Computed values

r²SCAN predicts that CuK2P in Cmcm has a modulus of rigidity (G) of 12 GPa and an elastic modulus (E) of 32 GPa.

r²SCAN gives CuVO3 in Cm a ⟨q_Bader⟩(Cu) of 0.96 e, a ⟨q_Bader⟩(V) of 2.18 e and a ⟨q_Bader⟩(O) of -1.05 e.

HSE gives Si3GeSn2 in P3m1 a density of states within about 0.4 eV of the Fermi energy of 0.122 states/eV per atom.

r2SCAN+rVV10 predicts that the (1-10) surface of C8H11NO7 in P-1 (ending in HO over O, from the bulk band edges) has a VBM depth below vacuum of 5.9 eV.